First-principles data

Cu3H2 [R-3c] | isotropic Eliashberg theory in PBEsol | superconducting Tc within the isotropic approximation to Eliashberg theory: 15.8 K